r2SCAN+rVV10 with HSE06 band edges predicts that I on Te's site in Cd3BeTe4 [P-43m] (in the growth that favours it most) has a ΔE_f(q = +1) with the Fermi energy at the VBM of -0.52 eV and a ΔE_f(q = -1) with the Fermi energy at the VBM of 3.30 eV.
r²SCAN gives Co₂FeTl [Cmcm, #63] a highest magnetic moment on any atom of 3.07 μB, a μ_0M of 1.36 T, a magnitude of the spin polarisation P at the Fermi energy of 45 % and a ferromagnetic stabilization energy relative to the lowest competing magnetic order of 34 meV per magnetic atom.